MnFePdNi (Pmmm) | DFT-PBE | volume of the unit cell 52.51 Å³ | number of formula units Z 1
RhSn<sub>3</sub> (Cmce) | DFT-r2SCAN | unit cell volume 700.5 Å³ | number of formula units Z 8 | volume per atom 21.89 Å³
HfPt3S8 (C2/m) | HSE06+D3 | cell volume V 489.0 Å³ | number of formula units Z 2
Rb<sub>4</sub>RuO<sub>4</sub> (C2/m) | DFT-PBEsol | volume of the conventional unit cell (18 atoms) 375.3 Å³
Tl<sub>5</sub>PuTe<sub>4</sub> (C2/m) | r2SCAN+rVV10 | volume of the unit cell (20 atoms) 694.8 Å³
Er3TlB (Pm-3m) | DFT-r2SCAN | volume of the conventional unit cell 121.9 Å³ | number of formula units Z 1
ZrAs<sub>2</sub>O<sub>6</sub>F<sub>2</sub> (P-3m1) | HSE06+D3 | cell volume V 170.4 Å³ | number of formula units Z 1
NbB (I4/mmm) | DFT (LDA) | unit cell volume 47.11 Å³ | number of formula units Z 2 | volume per atom 11.78 Å³
vacancy-ordered double perovskite Cs2TeCl6 (Fm-3m) | HSEsol | conventional cell volume 1152 Å³ | number of formula units Z 4 | volume per atom 32.01 Å³
Li<sub>3</sub>Hg<sub>2</sub>In<sub>3</sub>Se<sub>3</sub>S<sub>5</sub> (P1) | vdW-DF2 | unit cell volume (Z = 1) 430.8 Å³
Sr<sub>2</sub>Ag<sub>4</sub>Ga<sub>2</sub>SnSi (C2) | DFT-PBEsol (remark: doubtful: it relaxed to a cell whose proportions differ from the given one's by over 8%) | unit cell volume 433.9 Å³ | number of formula units Z 2 | volume per atom 21.70 Å³
Ge<sub>4</sub>S<sub>2</sub>SeTe (Cm) | RPBE (remark: doubtful: it relaxed to a cell whose proportions differ from the given one's by over 8%) | volume of the conventional unit cell (16 atoms) 413.4 Å³
K3NaS2O8 (P-3m1) | optB88-vdW | cell volume V (14 atoms) 201.5 Å³
PtPdNi2Ge4 (Pm) | DFT-PBE | unit cell volume 122.7 Å³ | number of formula units Z 1 | volume per atom 15.34 Å³
CsAgCoF<sub>5</sub> (C2/c) | DFT-r2SCAN | volume of the unit cell 533.1 Å³ | number of atoms in the cell 32
HgZn<sub>3</sub>S<sub>4</sub> (P3m1) | DFT-r2SCAN | conventional cell volume 168.3 Å³ | number of formula units Z 1
PtN<sub>2</sub>O<sub>2</sub> (R-3m) | MACE-MPA-0+D3(BJ) (machine-learned potential) (remark: doubtful: it relaxed to a cell whose proportions differ from the given one's by over 8%) | conventional cell volume (hexagonal axes, 15 atoms) 220.1 Å³
Cd<sub>2</sub>SnSiBi<sub>4</sub> (I-42m) | MACE-MPA-0 (machine-learned potential) | cell volume (16 atoms) 592.5 Å³ | volume per atom 37.03 Å³
Ag<sub>7</sub>Sn (Fm-3m) | SevenNet-0 (machine-learned potential) | unit cell volume 602.8 Å³ | number of formula units Z 4
ScMoC<sub>2</sub> (R-3m) | DFT-r2SCAN | unit-cell volume (hexagonal axes) 398.5 Å³ | number of atoms in the cell 36 | volume per atom 11.07 Å³
CaZn<sub>2</sub>SnSi (I-4m2) | GAM | volume of the unit cell 209.3 Å³ | number of formula units Z 2
ZrTi<sub>3</sub>Si<sub>4</sub> (Pm) | DFT-PBE | unit-cell volume 125.5 Å³ | number of formula units Z 1 | volume per atom 15.69 Å³
Ta2CrFe (Fm-3m) | DFT-HSE06 | conventional cell volume (16 atoms) 227.9 Å³
ScAg<sub>2</sub>SbS<sub>4</sub> (P2/m) | PET-MAD-S 1.6+D3(BJ) (machine-learned potential) | conventional cell volume (Z = 1) 160.0 Å³